{"formula": "Ba8CaAu4", "sg": "C2/m", "xc": "r²SCAN", "shear modulus of elasticity [GPa]": 6.4, "Young's modulus [GPa]": 16.8, "Poisson ratio": 0.30, "density [g cm⁻³]": 5.01, "K [GPa]": 14.2, "universal anisotropy index A^U": 0.40}